SrMnO4 [P21/c] was studied in r²SCAN+U, where its stiffness matrix element C11 equals 133 GPa, its stiffness matrix element C12 equals 30.9 GPa, its stiffness matrix element C13 equals 33.0 GPa, its stiffness matrix element C22 equals 119 GPa, its stiffness matrix element C23 equals 36.0 GPa and its stiffness matrix element C33 equals 100 GPa.
Within r²SCAN+rVV10, monoclinic In2Te3 [Cc] is found to have a stiffness matrix element C11 of 39.8 GPa, a stiffness matrix element C12 of 16.3 GPa, a stiffness matrix element C13 of 9.7 GPa, a stiffness matrix element C22 of 42.8 GPa, a stiffness matrix element C23 of 11.6 GPa and a stiffness matrix element C33 of 62.0 GPa.
monoclinic Sr2Pb3O8 [C2/m] was studied in r2SCAN meta-GGA, where its stiffness matrix element C44 equals 39.0 GPa, its stiffness matrix element C55 equals 43.3 GPa, its stiffness matrix element C66 equals 20.9 GPa, its stiffness matrix element C15 equals -3.9 GPa, its stiffness matrix element C25 equals -3.6 GPa and its stiffness matrix element C35 equals -12.3 GPa.
triclinic PbC2O4 [P-1] was studied in r²SCAN+rVV10, where its stiffness matrix element C24 equals 19.9 GPa, its stiffness matrix element C25 equals 0.3 GPa, its stiffness matrix element C26 equals -21.2 GPa, its stiffness matrix element C34 equals 0.1 GPa, its stiffness matrix element C35 equals 6.4 GPa and its stiffness matrix element C36 equals -1.0 GPa.